Computed values

Calculations on Am$_{4}$OBr$_{6}$ in P6$_{3}$mc (calculated at 300 K) with r2SCAN+rVV10 yield an a-axis phonon thermal conductivity κ$_{ph}$ of 0.51 W/m-K, a phonon thermal conductivity along b of 0.51 W/m-K and a κ$_{L}$ along c of 0.47 W/m-K.
With hybrid DFT (HSE06), we obtain for ZnMn$_{2}$O$_{4}$ in I4$_{1}$/a a calculated min. direct gap of 2.60 eV. In experiments on ZnMn2O4 (spinel, I41/amd), the band gap is 1.7 eV (p-type).